First-principles data

compound  symmetry  functional  unit cell volume [Å³]  number of formula units Z
MoIr2CuAl4  P4mm  r2SCAN+D3(BJ)  108.1  1